HSE06 run on FeZr₆Br₁₄ in Cmce, orthorhombic finished: calculated band gap = 2.12 eV
r²SCAN run on Ti₃GaB₄ in Pmmm, orthorhombic finished: real part of the dielectric constant at a wavelength of 633 nm = 2.2, imaginary permittivity ε″ at 633 nm = 22
r²SCAN run on TiNbZn6 in P4/mmm finished: Fermi-level density of states = 0.40 per eV per atom
HSE06 run on NbTaAl₁₀ in P312, trigonal finished: formation energy per atom = -0.23 eV/atom
r²SCAN run on NdCoH₆ in R-3m, rhombohedral finished: NN Co–H separation = 1.51 Å, NN Nd–H separation = 2.46 Å
LDA run on Au5In in P-6m2 finished: formation energy per atom = 0.01 eV/atom
r²SCAN run on Ba₄RhSbO₈ in Cmmm, orthorhombic, 600 K finished: κ_L along a = 2.3 W/(m·K), phonon thermal conductivity along b = 1.6 W/(m·K), κ_ph ∥ c = 2.2 W/(m·K)
HSE06 run on Rh₂In₂Sn in P-3m1, trigonal finished: mean atomic volume = 19.0 Å3/atom
r2SCAN+rVV10 run on Sr₃Y₃ScSe₈ in R-3m, rhombohedral finished: calculated band gap = 0.00 eV
r²SCAN run on Sr2Cu3Ga5 in Ibam finished: Drude plasma frequency = 4.53 eV, root mean square (RMS) electron velocity on the Fermi surface = 6.16 ×10⁵ m/s, electrical resistivity times electron MFP = 15.6 ×10⁻¹⁶ Ω m², minimum plasma frequency = 4.22 eV, largest principal value of ω_p = 4.71 eV, best-axis ρλ = 13.9 ×10⁻¹⁶ Ω m²
r2SCAN+rVV10 run on C₂₂H₄₀N₆NiO₂ in P-1, triclinic finished: local magnetic moment on Ni = 1.60 μB
r²SCAN run on AgMgVO₄ in Pnma, orthorhombic, neutral missing Ag atom, Ag-rich finished: ΔE_f = 0.95 eV
r²SCAN run on Mo₆₁Cu₂₃Al₁₆ metallic glass (remark: a learned potential made the glass; some cells are partly ordered) finished: density ρ = 8.65 g cm⁻³
r2SCAN+rVV10 run on MnSbSe₃ in Pnma, orthorhombic finished: local magnetic moment on Mn = 3.87 μB, local magnetic moment on Sb = 0.04 μB
r²SCAN run on Sr₃PdZn₃ in C2/m, monoclinic finished: NN Pd–Zn separation = 2.60 Å, smallest zinc–zinc separation d_min = 2.65 Å, NN Sr–Zn separation = 3.18 Å, NN Sr–Pd separation = 3.27 Å
r²SCAN run on ReGaGe in I4mm, tetragonal finished: Ge 4s orbital occupancy per atom = 1.2, germanium 4s band centre (filled states only, valence band top at zero) = -9.25 eV, Ge 4p orbital occupancy per atom = 2.6, germanium 4p band centre (filled states only, valence band top at zero) = -4.75 eV
r2SCAN+rVV10 run on cubic Al(110) deposited on orthorhombic Ag₂GeO₃(010), fit 3 (remark: this method failed a lab check: work of separation) finished: W_sep = 2.72 J/m²
r2SCAN+U+rVV10 shifted to the HSE06 gap run on CoBr2·2H2O in C2/m finished: n_∞ = 1.77, high-frequency relative permittivity = 3.13, refractive index at 589 nm = 1.80, double refraction at long wavelengths = 0.101, Δn(589 nm) = 0.109, Abbe value = 34
r²SCAN run on YGa₂ in P6/mmm, hexagonal finished: mean imaginary part of the interband dielectric function from 800 to 2500 nm = 11
r2SCAN+SOC run on Rb2K3InBr6 in C2/m finished: spin splitting of the valence band = 0.00 meV, valence-band spin-splitting coefficient α = 0.00 eV Å, conduction-band spin splitting = 0.00 meV, CB spin-splitting coefficient α = 0.00 eV Å
r2SCAN with HSE06 band edges run on Pt₃Sn on Si(111) (remark: this method failed its lab check) finished: n-type Schottky barrier height = 0.69 eV, p-type Schottky barrier height = 0.43 eV
r2SCAN+rVV10 run on Y₃ZnTe in C2/m, monoclinic (remark: metallic, and in good metals electrons carry most of the heat) finished: Pugh ratio (K/G) = 1.73, longitudinal elastic wave velocity (v_l) = 4.36 km/s, shear wave velocity = 2.49 km/s, average speed of sound = 2.77 km/s, Debye temperature = 275 K, lower limit of lattice thermal conductivity = 0.58 W/(m·K)
r2SCAN+rVV10 run on Ac₂IrBr in R-3m, rhombohedral finished: Ac 6d orbital occupancy per atom = 2.0, centre of gravity of the occupied Ac 6d states with respect to the Fermi energy = -2.67 eV, Ac 5f orbital occupancy per atom = 0.4, centre of gravity of the occupied Ac 5f states with respect to the Fermi energy = -2.77 eV, Ir 5d orbital occupancy per atom = 8.0, centre of gravity of the occupied Ir 5d states with respect to the Fermi energy = -2.63 eV
r²SCAN run on Cu₁₅InAl₄ in P4/mmm, tetragonal finished: real part of the dielectric constant at a wavelength of 633 nm = -8.1, imaginary permittivity ε″ at 633 nm = 2.5
r2SCAN+U run on Rb4Fe3F12 in C2/m finished: hull distance = 2 meV per atom, density ρ = 4.28 g cm⁻³
HSE06+SOC run on BaAlNbO₅ in C2/c, monoclinic, p-type conduction finished: largest ratio of power factor to scattering time at 300 K = 21 ×10¹⁰ W/(m K² s), largest ratio of power factor to scattering time at 600 K = 33 ×10¹⁰ W/(m K² s), largest ratio of power factor to scattering time at 900 K = 36 ×10¹⁰ W/(m K² s)
r²SCAN run on MoZn₃ in Pm-3m, cubic, neutral C interstitial, supercell size: 32 atoms, chemical potential limit: Zn-rich finished: ΔE_f = 1.61 eV
HSE06 run on TaVMoRu in P4mm, tetragonal finished: min. optical phonon freq. at Γ (imag. as negative) = 136.6 cm-1
HSE06 run on Sm(OH)₂Cl in Pnma, orthorhombic (remark: 4f levels left out) finished: calculated band gap = 6.18 eV
r²SCAN run on double perovskite Sr₂YRuO₆, 300 K finished: κ_L along a in a single 100 nm grain = 2.2 W/(m·K), intragranular κ_lat along the b axis (grain size 100 nm) = 2.3 W/(m·K), c-axis lattice thermal conductivity of a single 100 nm grain = 2.4 W/(m·K)
r²SCAN run on Sm₅Si₃C in P6₃/mcm, hexagonal finished: density ρ = 6.53 g cm⁻³
r²SCAN run on Mg₂Rh in Pnma, orthorhombic finished: principal EFG component V_zz at the Rh site = -2.56 ×10²¹ V/m², asymmetry parameter of the electric field gradient at Rh = 0.08